Computed values

PBEsol gives tetragonal C₂NbTi [P4/mmm, #123] a volume of the unit cell (Z = 1) of 41.99 Å³ and a volume per atom of 10.50 Å³.
PBE+D3 gives chalcopyrite AgAlS₂ a volume of the unit cell of 333.1 Å³ and a number of formula units Z of 4.
PBE predicts that zinc-blende GaP has a volume of the unit cell of 166.7 Å³ and a number of atoms in the cell of 8.
r2SCAN gives Ag3PS4 [Pmn21] a volume of the unit cell of 343.7 Å³ and a number of atoms in the cell of 16.
r²SCAN-L gives tetragonal Ge₂Ta₂WZr [I4mm, #107] a volume of the unit cell (12 atoms) of 212.6 Å³.
r2SCAN gives RuCdSn4 [I4/mcm] a volume of the unit cell (24 atoms) of 534.5 Å³.
r2SCAN gives tetragonal CoIrTi₄ [P4/mmm, #123] a volume of the unit cell of 89.16 Å³, a number of atoms in the cell of 6 and a volume per atom of 14.86 Å³.
r2SCAN gives Zr2Rh3Pd3 [Pmmm] a volume of the unit cell of 124.6 Å³ and a number of atoms in the cell of 8.
PET-OMat-S (machine-learned potential) predicts that tetragonal CoLiO₂ [P4/mmm, #123] has a volume of the unit cell of 34.13 Å³, a number of formula units Z of 1 and a volume per atom of 8.532 Å³.
SevenNet-l3i5 (machine-learned potential) predicts that tetragonal Ba₂H₆LiNa [I4/mmm, #139] has a volume of the unit cell of 278.1 Å³ and a number of atoms in the cell of 20.
SOGGA11 gives rhombohedral Gd₃O₁₂Sc₃Te [R3, #146] (remark: doubtful: it relaxed to a cell whose proportions differ from the given one's by over 8%) a volume of the unit cell (hexagonal axes) of 787.3 Å³ and a number of atoms in the cell of 57.
r2SCAN predicts that rhombohedral Co₃FeMn₂Si₂ [R3m, #160] has a volume of the unit cell (hexagonal axes, 24 atoms) of 265.0 Å³.
r2SCAN gives CsCu2Br3 [Cmcm] a volume of the unit cell of 704.9 Å³ and a number of atoms in the cell of 24.
r²SCAN+rVV10 predicts that orthorhombic CuLuTe₂ [Pnma, #62] has a volume of the unit cell of 427.0 Å³ and a number of atoms in the cell of 16.
r2SCAN predicts that orthorhombic Mg₂PtSc [Cmcm, #63] has a volume of the unit cell of 319.5 Å³ and a number of formula units Z of 4.
PBE predicts that rhombohedral O₃PbTi [R32, #155] has a volume of the unit cell (hexagonal axes) of 418.2 Å³ and a number of atoms in the cell of 30.
HSE06 gives K2Pb2Ge2O7 [P-3] a volume of the unit cell (13 atoms) of 234.3 Å³ and a volume per atom of 18.02 Å³.
r2SCAN gives Pd2AuCuSn4 [P-3m1] a volume of the unit cell of 162.4 Å³ and a number of formula units Z of 1.
PET-MAD-S 1.6 (machine-learned potential) predicts that CsRbMgPb [Ama2] has a volume of the unit cell (Z = 4) of 773.6 Å³.
HSE06+D3 gives monoclinic Ga₃InSe₃Te [Cm, #8] a volume of the unit cell (16 atoms) of 447.3 Å³ and a volume per atom of 27.95 Å³.
PBEsol gives Pt2GeSi [Pmn21] a volume of the unit cell of 124.2 Å³, a number of formula units Z of 2 and a volume per atom of 15.53 Å³.
HSE06 gives alpha-O₂Pb a volume of the unit cell (12 atoms) of 162.0 Å³ and a volume per atom of 13.50 Å³.
PBEsol gives GeSiO4 [P2221] a volume of the unit cell of 185.0 Å³ and a number of atoms in the cell of 12.
r2SCAN gives CuVO3 [Pnma] a volume of the unit cell (20 atoms) of 252.8 Å³.
r2SCAN gives orthorhombic AuCoCu₂GeRe [Pmma, #51] a volume of the unit cell of 987.1 Å³, a number of formula units Z of 12 and a volume per atom of 13.71 Å³.
r2SCAN predicts that CdZn4Se5 [I-4m2] has a volume of the unit cell of 477.2 Å³ and a number of formula units Z of 2.
r²SCAN+rVV10 predicts that rhombohedral HPaSeTe [R3m, #160] has a volume of the unit cell (hexagonal axes, 12 atoms) of 281.8 Å³.
GAM predicts that tetragonal GeYZr [P4/nmm, #129] has a volume of the unit cell of 140.7 Å³, a number of formula units Z of 2 and a volume per atom of 23.46 Å³.
PBEsol gives Sc4Y3N7 [C2/m] a volume of the unit cell (Z = 2) of 351.1 Å³ and a volume per atom of 12.54 Å³.
PET-OMAD-S (machine-learned potential) predicts that monoclinic SSe₂Zn₃ [Pm, #6] has a volume of the unit cell of 255.3 Å³ and a number of formula units Z of 2.
MACE-MPA-0 (machine-learned potential) gives rock-salt AsIn a volume of the unit cell of 187.1 Å³ and a number of atoms in the cell of 8.
PBEsol gives trigonal HfN₃Sc₂ [P3̄m1, #164] a volume of the unit cell of 67.26 Å³ and a number of formula units Z of 1.